| crystal | symmetry | method | remark | result |
|---|---|---|---|---|
| PtPb | P6_3/mmc | r2SCANh | - | unit cell volume 88.20 Å³; number of atoms in the cell 4 |
| LiAg3I4 | C2/m | GGA-PBE | - | unit cell volume 464.4 Å³; number of atoms in the cell 16 |
| Ge9C | R3m | GGA-PBEsol | - | unit cell volume (hexagonal axes) 619.6 Å³; number of formula units Z 3; volume per atom 20.65 Å³ |
| GeSnS3Te | P3m1 | HSE06+D3(BJ) | - | unit cell volume 130.0 Å³; number of formula units Z 1; volume per atom 21.67 Å³ |
| Cd2TiMnO6 | P4/mmm | GGA-PBE | - | unit cell volume (Z = 1) 112.4 Å³ |
| AgNO3·H2O | C2 | r²SCAN | - | unit cell volume 356.5 Å³; number of formula units Z 4 |
| Cr6Al2GaC3 | C2/m | r²SCAN | doubtful | unit cell volume 269.4 Å³; number of atoms in the cell 24 |
| Ni2Cu4Sn7Sb | Pm | PET-OMat-S (machine-learned potential) | - | unit cell volume 281.5 Å³; number of atoms in the cell 14 |
| SrMg6Y | P4/mmm | DFT-LDA | - | unit cell volume 207.3 Å³; number of formula units Z 1 |
| scandium monotelluride (ScTe) | P6_3/mmc | GGA-PBEsol | - | unit cell volume (Z = 4) 194.8 Å³; volume per atom 24.35 Å³ |
| Ga4Hf5O16 | C2/m | r²SCAN | - | unit cell volume (Z = 2) 610.0 Å³; volume per atom 12.20 Å³ |
| Zr3GeN | Cmcm | r²SCAN | - | unit cell volume (Z = 4) 337.8 Å³ |
| Sr2YCoO5 | P2_1 | r2SCAN+U | - | unit cell volume 507.6 Å³; number of atoms in the cell 36; volume per atom 14.10 Å³ |
| Cs2Bi2O5 | P1 | AM05 | doubtful: a reported test of magnetic order or of stability may not show what is said of it | unit cell volume 218.8 Å³; number of atoms in the cell 9 |
| La3Pd2Ni2Zn4 | Immm | GGA-PBE | - | unit cell volume 439.6 Å³; number of formula units Z 2 |
| Fe3As | I4/mmm | r²SCAN | - | unit cell volume (Z = 2) 100.9 Å³ |
| Lu6WO12 | R-3 | r²SCAN | - | unit cell volume (hexagonal axes) 734.1 Å³; number of formula units Z 3; volume per atom 12.88 Å³ |
| Hg4Sn23 | I-43m | r2SCAN+rVV10 | - | unit cell volume (54 atoms) 1751 Å³; volume per atom 32.42 Å³ |
| Mg2Ge3S3Se2 | R-3m | PET-MAD-S 1.6 (machine-learned potential) | - | unit cell volume (hexagonal axes) 611.1 Å³; number of formula units Z 3 |
| L12 Pt3Zn | Pm-3m | GGA-PBE | - | unit cell volume 60.61 Å³; number of atoms in the cell 4 |
| KLi2Cu3P2 | R-3m | r²SCAN | - | unit cell volume (hexagonal axes, Z = 3) 420.5 Å³ |
| nickel diselenide (NiSe2) | P-3m1 | rVV10 | - | unit cell volume (Z = 1) 57.15 Å³ |
| Hf4CF3 | Pm-3m | r²SCAN | - | unit cell volume 107.8 Å³; number of formula units Z 1 |
| CsYCuTe3 | Cmcm | optB86b-vdW | - | unit cell volume 813.1 Å³; number of formula units Z 4 |